## Au<sub>3</sub>PO<sub>4</sub> (I-42m)
r2SCAN results
ρ: 9.697 g/cc
mean nearest-neighbour (NN) spacing: 1.856 angstrom
a-axis lattice constant: 4.793 angstrom
lattice parameter c: 10.22 angstrom
average distance from the Au site to its 4 nearest neighbors: 2.380 angstrom

## Sr<sub>2</sub>ZnSnSe<sub>5</sub> (Cmc2<sub>1</sub>)
r2SCAN+rVV10 results
mean Bader basin volume V<sub>Bader</sub> of Sr: 19.3 Å^3
mean Bader basin volume V<sub>Bader</sub> of Zn: 14.4 Å^3
mean Bader basin volume V<sub>Bader</sub> of Sn: 17.4 Å^3
mean Bader basin volume V<sub>Bader</sub> of Se: 32.8 Å^3

## AuTe₂Br (No. 8)
r2SCAN+rVV10 results
ε″ (interband, 3 eV): 15
ε″ (interband, 5 eV): 6.7

## In<sub>10</sub>RhS<sub>10</sub> (Pbam)
r2SCAN+rVV10 results
number of 5s electrons per indium atom in filled states: 1.1
occupied In 5s band center relative to the Fermi level: -5.05 eV
number of 5p electrons per indium atom in filled states: 1.5
number of 4d electrons per rhodium atom in filled states: 8.4
occupied Rh 4d band center relative to the Fermi level: -1.94 eV
number of 3p electrons per sulfur atom in filled states: 4.6